Crystal & Symmetry & Theory & Result \\
\hline
tetragonal BaRhPdSb$_2$ & P4/nmm & DFT (r2SCAN) & ε$_2$^inter(0.5 eV) 58; ε$_2$^inter(0.75 eV) 38; ε$_2$^inter(1 eV) 29; ε$_2$^inter(1.25 eV) 19; ε$_2$^inter(1.5 eV) 12; ε$_2$^inter(2 eV) 5.5 \\
Y4Zn2In5 & P2/m & DFT (r2SCAN) & ε$_2$^inter(0.5 eV) 75; ε$_2$^inter(0.75 eV) 41; ε$_2$^inter(1 eV) 27; ε$_2$^inter(1.25 eV) 20; ε$_2$^inter(1.5 eV) 18; ε$_2$^inter(2 eV) 19 \\
monoclinic ZrNiPd & C2/m & DFT (r2SCAN) & ε$_2$^inter(0.5 eV) 62; ε$_2$^inter(0.75 eV) 39; ε$_2$^inter(1 eV) 25; ε$_2$^inter(1.25 eV) 16; ε$_2$^inter(1.5 eV) 13; ε$_2$^inter(2 eV) 13 \\
ScNi2Al3 & P6/mmm & DFT (r2SCAN) & ε$_2$^inter(3 eV) 11; ε$_2$^inter(5 eV) 8.9 \\
cubic Zr$_3$Cu$_3$C & Fd-3m & DFT (r2SCAN) & ε$_2$^inter(0.5 eV) 86; ε$_2$^inter(0.75 eV) 59; ε$_2$^inter(1 eV) 46; ε$_2$^inter(1.25 eV) 29; ε$_2$^inter(1.5 eV) 24; ε$_2$^inter(2 eV) 19 \\
monoclinic Sr$_2$Zn$_3$Al$_2$ & C2/m & DFT (r2SCAN) & ε$_2$^inter(3 eV) 8.7; ε$_2$^inter(5 eV) 4.7 \\
tetragonal Ti$_2$ZnIn & I4/mmm & DFT (r2SCAN) & ε$_2$^inter(3 eV) 15; ε$_2$^inter(5 eV) 12 \\
tetragonal TiAl & I4$_1$/amd & DFT (r2SCAN) & ε$_2$^inter(3 eV) 13; ε$_2$^inter(5 eV) 8.5 \\
tetragonal Ba$_2$Ag$_2$In & P4/mbm & DFT (r2SCAN) & ε$_2$^inter(3 eV) 7.4; ε$_2$^inter(5 eV) 3.1 \\
tetragonal Y$_2$Pt$_3$AuGa$_4$ & P-4m2 & DFT (r2SCAN) & ε$_2$^inter(3 eV) 7.2; ε$_2$^inter(5 eV) 7.3 \\
tetragonal Sr$_2$Pt$_4$Al$_3$Sn & P-4m2 & DFT (r2SCAN) & ε$_2$^inter(0.5 eV) 87; ε$_2$^inter(0.75 eV) 44; ε$_2$^inter(1 eV) 31; ε$_2$^inter(1.25 eV) 31; ε$_2$^inter(1.5 eV) 20; ε$_2$^inter(2 eV) 15 \\
orthorhombic Cr$_2$MnFe & Pmmm & DFT (r2SCAN) & ε$_2$^inter(3 eV) 29; ε$_2$^inter(5 eV) 9.2 \\